Computed values

Q: What does PBEsol+SOC give for BaYCo2O5 (P4/mmm, tetragonal) (spin-paired calculation)?
A: The theoretical energy band gap is 0.00 eV.

Task: estimate the HSE06 result for Ag3PtCl2F6 (C2/m, monoclinic).
Answer: theoretical Eg (one spin channel) 3.48 eV

Q: What does PBEsol give for SrTaO2 (C2/m, monoclinic) (at the lattice parameters of CaTaO2) (remark: doubtful: it relaxed to a cell whose proportions differ from the given one's by over 8%)?
A: The electronic density of states near the Fermi level (within about 0.2 eV) is 0.383 states/eV per atom and the Fermi-surface average of vF is 6.572 10⁵ m/s.

Task: estimate the r2SCAN result for BaWO4 (P21/c) (at 300 K).
Answer: lattice thermal conductivity κL 1.2 W m-1 K-1, isotopically pure κph 1.2 W m-1 K-1, lattice thermal conductivity of a polycrystal with 100 nm grains 1.0 W m-1 K-1, phonon thermal diffusivity 0.54 mm²/s, CV/V 2.14 MJ/(m³ K) and heat-capacity-weighted anharmonic linewidth (% of frequency) 2.8
When BaWO4 (tetragonal, I41/a) is measured, the thermal conductivity is 3 W/(m K).

Q: What does DD-RSH-CAM give for antisite tellurium on the mercury sublattice in HgCdTe2 (P-4m2, tetragonal) (remark: further charges may be stable)?
A: The transition level ε(2+/+) measured from the VBM is 0.24 eV, the transition level ε(2+/+) measured down from the CBM is 0.72 eV, the transition level ε(+/0) measured from the VBM is 0.41 eV and the transition level ε(+/0) measured down from the CBM is 0.55 eV.

Task: estimate the r²SCAN with HSE06 band edges result for Sb on Ge's site in BaGeSi3O9 (P-6c2).
Answer: ZPL position for hole capture by a center of charge -1 4.18 eV, Franck–Condon shift for hole capture at charge -1 1.66 eV, average phonon energy ⟨ħω⟩ for hole trapping at a defect of charge -1 63 meV, lower bound on the electron–phonon coupling strength (Huang–Rhys S) for hole capture at defect charge -1 26.1, classical hole capture barrier (q = -1) 0.96 eV and emission maximum assuming radiative hole capture by a center of charge -1 2.52 eV

Q: What does r²SCAN+rVV10 give for KTaOI4 (C2)?
A: The volume is 32.3 Å³ per atom.

Q: What does r2SCAN give for Ni2PtGe (I4/mcm, tetragonal)?
A: The volume-normalised absorption cross-section of a small spherical particle in water over 400–700 nm is 14 μm²/μm³ and the volume-normalised absorption cross-section of a small spherical particle in water over 700–1350 nm is 2.6 μm²/μm³.